crystal  symmetry  system  theory  remark  result
MoP2  Cmc21  -  PBEsol  -  lowest zone-center optical phonon frequency (negative if imaginary) 217.2 cm-1
Si0.77Y0.23O0.81N0.72 glass  -  -  r²SCAN+rVV10  a learned potential made the glass  minimum thermal conductivity κ_min at 300 K from the Cahill model 1.3 W/m-K; Cahill–Pohl κ_min in the high-temperature limit 1.6 W/m-K; longitudinal wave velocity 7.18 km s⁻¹; shear wave velocity 4.01 km s⁻¹
PbAg2SiF8  P2/m, #10  -  r²SCAN  -  hole effective mass along the b axis 7.4 m0; hole effective mass mh* at 7° from [001] 15 m0
Mg4CuO5  I4/mmm, #139  -  r²SCAN  -  elastic stiffness C11 333 GPa; elastic stiffness C12 61.9 GPa; elastic stiffness C13 114 GPa; elastic stiffness C33 310 GPa; elastic stiffness C44 135 GPa; elastic stiffness C66 89.1 GPa
Cu2PdSi  I-4m2, #119  -  WC  -  computed energy band gap 0.00 eV
C4H12O14P2Zn  P-1, #2  -  r²SCAN+rVV10 shifted to the HSE06 gap  -  n(0) 1.56; optical permittivity ε_opt 2.43; real refractive index (589 nm) 1.57; birefringence in the long-wavelength limit 0.098; optical birefringence at 589 nm 0.102; νd 77
I23 Bi12GeO20(100) on Cmcm Ca3VN3(100)  -  -  r²SCAN+rVV10 with HSE06 band edges  -  valence band offset (Bi12GeO20 relative to Ca3VN3) -2.17 eV
film of F-43m BP(110) on P-4m2 AlGaAs2(112) [zincblende (110)]  -  -  r²SCAN+rVV10  -  work of separation 1.59 J m-2; minimum interfacial distance 2.06 Å; interface dipole potential 0.91 eV
CrAl19O30  P1, #1  -  r²SCAN+U  -  saturation magnetic polarisation Js 0.082 T
Pm-3m Sc3InN(111) on R-3m RbDyO2(0001), fit 2  -  -  r²SCAN+rVV10 with HSE06 band edges  this method failed a lab check: a barrier's change between two metals on one substrate; 4f levels left out  Schottky barrier height for electrons 4.32 eV; Schottky barrier height for holes 0.717 eV
ordered Ta0.5Nb1.5CAs  P3m1, #156  on the lattice of TaNb3C2P2  HSE12+SOC  -  computed energy band gap 0.00 eV
Ag3PF6Cl2  C2/m, #12  -  r²SCAN  -  elastic stiffness C44 9.6 GPa; elastic stiffness C55 5.1 GPa; elastic stiffness C66 8.5 GPa; elastic stiffness C15 4.3 GPa; elastic stiffness C25 1.9 GPa; elastic stiffness C35 5.2 GPa
Al2Ni9Fe  P4/mmm, #123  -  r²SCAN  -  unscreened Drude plasma energy 4.26 eV; lowest principal unscreened plasma frequency 3.80 eV; lowest-energy plasmon 13.14 eV; plasmonic quality factor −ε1/ε2 at 633 nm 0.40; solar absorptivity of the opaque material 32 %; visible light transmittance of a 10 nm film 16 %
RhCuCsBr6  C2, #5  -  r²SCAN+rVV10  -  site-projected magnetic moment of Cu 0.52 Bohr magnetons; site-projected magnetic moment of Rh 0.03 Bohr magnetons
ordered MgTe0.75Se0.25  P-4m2, #115  p-type carriers  r²SCAN + SOC  -  S (900 K, doping 1e+18 cm⁻³) 719 μV/K; S (900 K, doping 1e+19 cm⁻³) 521 μV/K; S (900 K, doping 1e+20 cm⁻³) 328 μV/K; S (900 K, doping 1e+21 cm⁻³) 155 μV/K
ordered W0.5Mo0.5  P4/nmm, #129  -  r²SCAN  -  (ρλ)_max (worst transport axis) 8.99 ×10⁻¹⁶ Ω m²
Ga4Pd3CuY3  Imm2, #44  -  r²SCAN  -  ρ_calc 7.475 g/cm³; mean nearest-neighbor separation 2.660 Å; lattice parameter a 4.231 Å; b-axis lattice constant 14.14 Å; c 6.894 Å; average distance from Pd to its 6 nearest neighbors 2.680 Å
Ga3Pt2Sr4  C2/m, #12  -  r²SCAN  -  avg. Bader charge (Sr) 1.20 e; avg. Bader charge (Pt) -1.62 e; avg. Bader charge (Ga) -0.53 e
K3HCl2  P-3m1, #164  -  DSH  -  computed energy band gap 6.93 eV
Cd2Ba3As4  C2/m, #12  -  r²SCAN+rVV10  -  partial DOS of Ba 5d states at EF per eV and Ba atom 0.079; partial DOS of Cd 4d states at EF per eV and Cd atom 0.003; partial DOS of As 4s states at EF per eV and As atom 0.008; partial DOS of As 4p states at EF per eV and As atom 0.11
Sn2Ni3Sr  C2/m, #12  -  r²SCAN  -  Re εr at 633 nm wavelength -3.0; dielectric loss factor ε″ at 633 nm wavelength 9.5
La2Sr3Ge4  P21/c, #14  -  r²SCAN  -  zz component of the La electric-field-gradient tensor in its principal axis system -7.41 ×10²¹ V/m²; ηQ(La) 0.25; magnitude of e²qQ/h at the La site 36.9 MHz; max. NQR freq. (La) 7.86 MHz
Se58As31Te11 glass  -  -  r²SCAN+rVV10  a learned potential made the glass; its conductivities tend to be high  minimum thermal conductivity κ_min at 300 K from the Cahill model 0.24 W/m-K; Cahill–Pohl κ_min in the high-temperature limit 0.25 W/m-K; longitudinal wave velocity 2.11 km s⁻¹; shear wave velocity 1.09 km s⁻¹
Ga3CoHo8  P63mc, #186  -  r²SCAN  -  elastic stiffness C11 107 GPa; elastic stiffness C12 51.9 GPa; elastic stiffness C13 43.2 GPa; elastic stiffness C33 77.9 GPa; elastic stiffness C44 47.2 GPa